Zn2Si2AsP3 [C2], Si-on-Zn antisite by r2SCAN with HSE06 band edges => (2+/+) thermodynamic transition level above the valence band edge 1.25 eV, (2+/+) thermodynamic transition level below the conduction band edge 0.64 eV, (+/0) thermodynamic transition level above the valence band edge 1.67 eV, (+/0) thermodynamic transition level below the conduction band edge 0.23 eV
Ca3NBi [P63/mmc] by PET-MAD-S 1.6 (machine-learned potential) => ΔH_f -1.2 eV per atom
Sc2Ni9Cu [P4/mmm] by r2SCAN+SOC => total spin magnetisation (μ₀M_spin) 0.26 T
BaEu2F8 [C2/m] by HSE => calculated band gap E_g 5.2 eV
Mg4NiAg2 [R-3m] by r²SCAN => plasma energy 5.48 eV, rms Fermi velocity ⟨v_F²⟩^(1/2) 7.36 ×10⁵ m/s, resistivity–mean free path product (ρλ) 12.8 ×10⁻¹⁶ Ω m², minimum plasma frequency 4.64 eV, maximum plasma frequency 5.86 eV, resistivity × MFP along the best axis 11.6 ×10⁻¹⁶ Ω m²
Ba3Rh2O7 [I4/mmm] by r²SCAN => ΔH_f -2.0 eV per atom
CsRb3Br4 [Cmmm] by r2SCAN+rVV10 => energy above the convex hull 18 meV atom⁻¹, energy of cohesion 3.14 eV per atom, density 3.51 g/cm^3
Hf3Te2 [I4/mmm] by optB86b-vdW => ΔH_f -0.6 eV per atom
K3LaBi2O6 [P-3m1] by r²SCAN => energy above the convex hull 0.0 meV atom⁻¹, energy of cohesion 4.31 eV per atom, density 5.17 g/cm^3, DFT+SOC formation energy -1.912 eV per atom
Pd(AsF6)Br [P1] by r2SCAN+rVV10 => in-plane electron mass 0.18 m_e, electron effective mass for density of states calculations 3.0 m_e, effective DOS N_c (T = 300 K) 1.3e+20 per cm³, energy offset of the second conduction band from the first 2.97 eV, effective hole mass 2.8 m_e, intralayer hole effective mass 1.9 m_e
Mg4Pd3Cu [R-3m] by r²SCAN => Pd 4d contribution to N(E_F) in states per eV per Pd atom 0.16, Cu 3d contribution to N(E_F) in states per eV per Cu atom 0.074
BaCd2P2 [P-3m1] by PET-OMAD-S (machine-learned potential) => frequency of the lowest Γ-point optical mode (negative values denote imaginary frequencies) 67.26 cm^-1
FeNi3 [Cmmm] by r²SCAN => small-sphere absorption in water over the 400–700 nm range 13 μm²/μm³, small-sphere absorption in water over the 700–1350 nm range 4.2 μm²/μm³
LaCuHf2N4 [Cmcm], Cu monovacancy by DD-RSH-CAM => (0/-) thermodynamic transition level above the valence band edge 0.00 eV, (0/-) thermodynamic transition level below the conduction band edge 1.02 eV
TiRuV2N4 [P3m1] by PET-OMat-S (machine-learned potential) => K_0 237 GPa
CsYCdSe3 [Cmcm], electrons by HSE06+SOC => 900 K Seebeck coefficient when doped to 1e+18 carriers per cubic centimeter -643 uV/K, 900 K Seebeck coefficient when doped to 1e+19 carriers per cubic centimeter -446 uV/K, 900 K Seebeck coefficient when doped to 1e+20 carriers per cubic centimeter -256 uV/K, 900 K Seebeck coefficient when doped to 1e+21 carriers per cubic centimeter -109 uV/K
Cs2KMn3Cl9 [R3m] by r2SCAN+U+rVV10 => calculated band gap E_g 4.4 eV
Ni2SnTe2, sheet by HSE06+D3(BJ) (remark: doubtful: it includes the strain energy of another functional's geometry) => ΔH_f -0.2 eV per atom
Ge2SeS [P21/m] by r2SCAN+rVV10 => ΔH_f -0.2 eV per atom
orthorhombic MoO3 (100) grown on cubic ZnSe (110) by r2SCAN+rVV10 => work of separation 0.277 J m-2, shortest film–substrate distance 2.15 Å, interfacial dipole 0.398 eV
BaH2TeO2F4 [Pmn21] by r²SCAN => hole effective mass along [100] 9.5 m_e, hole effective mass along [001] 30 m_e
GeNH6F [R3m] by rVV10 => frequency of the lowest Γ-point optical mode (negative values denote imaginary frequencies) -210.8 cm^-1
NbVCu2Si4 [P4mm] by r²SCAN => resistivity–mean free path product along the worst axis 60.7 ×10⁻¹⁶ Ω m²
La2Mg4NiCu [Amm2] by r²SCAN => 3d-projected electron count per Cu site in the occupied bands 9.8, centroid of the occupied Cu 3d PDOS (E_F = 0) -3.29 eV
Ti2MnCo5B2 [P4/mbm] by r²SCAN (remark: metallic, and in good metals electrons carry most of the heat) => B/G 1.54, longitudinal speed of sound 7.30 km s⁻¹, transverse acoustic velocity 4.31 km s⁻¹, mean sound velocity v_m 4.77 km s⁻¹, Debye temp. 649 K, glass limit of κ_lat 1.8 W/mK
Ni2In3 on α-Ga2O3(0001) by r2SCAN with HSE06 band edges (remark: this method failed its lab check) => n-type Schottky barrier height 1.45 eV, p-type Schottky barrier height 3.17 eV
Sr2RuGa [R3m], at 1.5 GPa by HSE => calculated band gap E_g 0.0 eV
Zr3As2, (001)-oriented film, about 10 Å thick, with Hf for the outermost Zr by GGA-PBEsol => N(E) within ~0.2 eV of E_F 0.771 states/eV per atom
Cs3AgAuCl2Br3 [I4mm] by rMS-RPBEl => ΔH_f -1.1 eV per atom
C3H16N2O8P2 [C2/c] by r2SCAN+rVV10 => electron m* (∥ b) 0.66 m_e, conduction-band effective mass at 15° from the c axis 0.78 m_e, effective mass of conduction electrons along a direction inclined 15° to the reciprocal lattice vector a* 1.0 m_e
BiOS [I4/mmm] by HSE => calculated band gap E_g 1.1 eV
La12ZrIn3 [P4/mmm] by r²SCAN => K_0 36 GPa